* AgCu2VSe4 [P-42m]: r2SCAN modulus of elasticity in shear 16 GPa, elastic modulus (E) 42 GPa
* La2Ni2GeSi [P-6m2]: r2SCAN modulus of elasticity in shear 30.3 GPa, elastic modulus (E) 82.1 GPa, Poisson's ratio (μ) 0.35, density 6.56 g/cc, bulk modulus 93.1 GPa, universal elastic anisotropy index 0.23
* Rh2 Sn1 [Pnma], Rh 3d core level, reference: rhodium, in space group 225: r2SCAN binding energy relative to the Fermi level 306.52 eV, core-level shift (CLS) -0.68 eV, initial-state contribution to the binding energy shift -0.82 eV, final-state contribution to the CLS 0.14 eV
* Ni1 Sr1 [R3̄m]: r²SCAN+rVV10 EFG Vzz (Sr) -3.69 ×10²¹ V/m², quadrupole asymmetry parameter for strontium 0.00, size of the Sr NMR quadrupolar coupling CQ 27.2 MHz, highest pure quadrupole resonance frequency of strontium 4.53 MHz, EFG Vzz (Ni) -2.57 ×10²¹ V/m², quadrupole asymmetry parameter for nickel 0.00
* C₈H₁₂N₄ [P1̄], at 2 GPa: HSE06+D3(BJ) wavenumber of the lowest-lying optical phonon at the Brillouin zone centre (negative if imaginary) 93.68 1/cm
* Hf2 N2 S1 [Immm]: r2SCAN αe 1.16, stabilisation energy of the electron polaron 77 meV, e⁻ polaron eff. mass 0.68 m_0, Fröhlich electron-phonon coupling parameter for holes 1.19, hole polaron binding energy 78 meV, effective mass of the hole polaron 0.73 m_0
* P1 Rh3 Y1 [I4mm]: r2SCAN imaginary part of the interband dielectric function at 0.5 eV 48, imaginary part of the interband dielectric function at 0.75 eV 57, imaginary part of the interband dielectric function at 1 eV 42, imaginary part of the interband dielectric function at 1.25 eV 41, imaginary part of the interband dielectric function at 1.5 eV 32, imaginary part of the interband dielectric function at 2 eV 22
* skutterudite BaFe₄Sb₁₂, neutral Sb monovacancy, 34-atom cell: HISS average DOS within approximately ±0.4 eV of the Fermi level 0.196 states/eV per atom, spin polarization near EF 51.72 %, net magnetic moment of the simulation cell (spin only) 11.01 Bohr magnetons, highest spin moment of any atom 2.520 Bohr magnetons
* Cl6 K2 Np1 [C2/m]: r²SCAN+rVV10 net magnetic moment μ 0.33 μB per atom
* Br8 Na3 Tl3 Zn1 [R3̄m]: r²SCAN+rVV10 E_form -1.25 eV atom⁻¹
* Bi1 In1 O3 [Pnma]: HSEsol E_form -1.40 eV atom⁻¹
* Hf2TiCu4Si4 [Immm]: r2SCAN imaginary part of the interband dielectric function at 0.5 eV 44, imaginary part of the interband dielectric function at 0.75 eV 21, imaginary part of the interband dielectric function at 1 eV 23, imaginary part of the interband dielectric function at 1.25 eV 21, imaginary part of the interband dielectric function at 1.5 eV 19, imaginary part of the interband dielectric function at 2 eV 22
* C2 Hf8 O1 [C2/m]: r2SCAN Fermi-level DOS including spin-orbit effects 0.37 per eV per atom, cohesive energy with SOC 6.90 eV atom⁻¹
* K12 Rb2 Se7 [P6̄]: HSE06 calculated direct gap Eg^dir 2.66 eV, calculated E_gap with SO coupling 2.59 eV
* a-(HfO₂)₀.₈₄₄(Lu₂O₃)₀.₀₉₂(Al₂O₃)₀.₀₆₄: r²SCAN+rVV10 (remark: a learned potential made the glass) density 8.88 g/cc
* Ce3 Ga3 Ge2 O10 S3 [P6̄2c]: LDA mean atomic volume 14.8 Å3/atom